{"compound": "Mo₂O₅", "space_group": "I4̄, #82", "method": "HSE06", "unit cell volume (Z = 10) [Å³]": 910.7}
{"compound": "La8P4Se2S", "space_group": "C2/m", "method": "MACE-MPA-0 (machine-learned potential)", "unit cell volume [Å³]": 870.1, "number of formula units Z": 2}